First-principles data

Compound, Space group, Method, Result, measured
InSnPS, P3m1, r2SCAN+rVV10, effective mass of electrons 0.19 m₀, -
AgAlTe2, I-42d, HSE06, E_form -0.50 eV/atom, -
strontium iridium boride SrIr₃B₂, "P6/mmm, #191", r²SCAN, magnetization M 0.00 μB per atom, -
Na₂KBN₂, "I4/mmm, #139", r²SCAN, density 2.26 g/cc; formation energy with respect to competing phases -36 meV per atom; atomisation energy per atom 3.78 eV/atom, -
nickel cobalt fluoride NiCoF₆, "P3̄1c, #163", r2SCAN+U, E_form -1.95 eV/atom, -
goethite (iron(III) oxide-hydroxide), -, r²SCAN, "maximum atomic magnetic moment μ_max 3.76 μ_B; magnetic polarization J 0.00 T; lowest energy among non-FM spin configurations, referenced to FM -257 meV per magnetic atom", "ordered moment 4 μB (α (goethite), for Fe), saturation magnetisation 0.0025 T (α, goethite, 298 K, approximate, weak ferromagnetism of antiferromagnet)"
hydronium nitrate, "R3, #146", r2SCAN+D4, E_form -0.72 eV/atom, -
Nb-Ru-Rh-Ga compound NbRuRhGa, "P4mm, #99", PBEsol, ρ × λ (directional average) 10.58 10⁻¹⁶ Ω m²; resistivity–mean free path product in the basal plane 9.911 10⁻¹⁶ Ω m²; out-of-plane (c-axis) ρλ product 12.21 10⁻¹⁶ Ω m²; νH 0.349; polycrystalline longitudinal elastic wave velocity vl 5.645 km/s; S-wave velocity of the polycrystalline material 2.717 km/s, -